compound & space group & functional & permittivity at 633 nm (ε1) & permittivity at 633 nm (ε2) \\
\hline
Nb10Si6C & P-31m, #162 & DFT-r2SCAN & 0.55 & 26 \\